Cu2O (Pn-3m), Na on Cu's site next to Na on Cu's site by r2SCAN meta-GGA -> binding energy of the complex for (Na_Cu-Na_Cu)⁰ from Na_Cu⁰ + Na_Cu⁰ (isolated defects minus complex) 0.30 eV
In₄PBi₂Sb (P4̄m2, no. 115) by r²SCAN+D4 -> E_f -0.12 eV atom⁻¹
La2PdO4 (P4/ncc) by r2SCAN meta-GGA -> root-mean-square displacement of lanthanum along the c axis at 298 K 0.073 Å, root-mean-square displacement of lanthanum perpendicular to the c axis at 298 K 0.082 Å, root-mean-square displacement of palladium along the c axis at 298 K 0.080 Å, root-mean-square displacement of palladium perpendicular to the c axis at 298 K 0.078 Å, root-mean-square displacement of oxygen along the c axis at 298 K 0.096 Å, root-mean-square displacement of oxygen perpendicular to the c axis at 298 K 0.090 Å
Rb₆AuBr₃Cl₂ (C2/m, no. 12) by r²SCAN+rVV10 shifted to the HSE06 gap -> photon energy hν at the 1 per micron onset of direct absorption 4.10 eV, calculated E_onset − E_g 0.04 eV, photon energy hν at the 10 per micron onset of direct absorption 4.10 eV, α at 589 nm (direct transitions only) 0.00 per μm, ideal solar cell efficiency η (thickness L = 0.5 μm, direct absorption) 0.0 %
Ta₂N(112̄1̄) (P3̄1m) contact to Bi₂Se₃(0001) (R3̄m) by r²SCAN+rVV10 with HSE06 band edges (remark: this method failed a lab check: a barrier's change between two metals on one substrate) -> p-type Schottky barrier height 0.63 eV
Ca₂Cu₂Al (C2/c, no. 15) by r2SCAN meta-GGA -> Cu 3d electron count per atom (filled states) 9.8, E_F-referenced center of mass of the occupied Cu 3d partial DOS -3.11 eV, Al 3p electron count per atom (filled states) 3.3, E_F-referenced center of mass of the occupied Al 3p partial DOS -1.97 eV
Zn₂FeV₃O₈ (R3̄m, no. 166) by r²SCAN+U and HSE06 -> vibrational frequency with the highest IR intensity 422 cm-1, integrated intensity of the strongest infrared absorption band 4518 km/mol, total infrared absorption intensity 10552 km/mol, max. polar LO freq. 689 cm-1
Y₂Au₄Zn₃Al (P4̄m2, no. 115) by r2SCAN meta-GGA -> Re ε_r at 633 nm wavelength -11, imaginary dielectric function ε_2(633 nm) 9.5
Mn₃FeNi₄ (P4/mmm, no. 123) by PET-OMat-S (machine-learned potential) -> E_f -0.03 eV atom⁻¹
HfSiO₄ (I4̄m2, no. 119) by DD-r²SCANH -> calculated lowest direct bandgap 9.025 eV
OsIr₂(0 2 1) surface (Cmcm, no. 63) by r2SCAN meta-GGA -> electron work function 5.44 eV
Rh2AgZn9 (P4/mmm) by r2SCAN meta-GGA -> Fermi-level density of states 0.29 per eV per atom
K₂CuNbS₄ (Fddd, no. 70) by r²SCAN+rVV10 -> rms displacement of Nb along the a axis at 298 K 0.090 Å, RMS atomic displacement (Nb, b axis, 298 K) 0.116 Å, root-mean-square displacement of niobium along the c axis at 298 K 0.118 Å, rms displacement of S along the a axis at 298 K 0.124 Å, RMS atomic displacement (S, b axis, 298 K) 0.152 Å, root-mean-square displacement of sulfur along the c axis at 298 K 0.152 Å
MgAs₂ (I4₁22, no. 98) by HSE06 + spin-orbit coupling -> thermopower S (undoped, T = 900 K) -473 μV/K
Sc₂TiAlN (P4/mmm, no. 123) by DFT-LDA -> density of states within about 0.2 eV of the Fermi energy 0.618 states/eV per atom
NaHf₂N₃(0001) surface (P3̄m1, no. 164) by GGA-PBEsol (remark: may be polar) -> surface energy γ 1.93 J/m2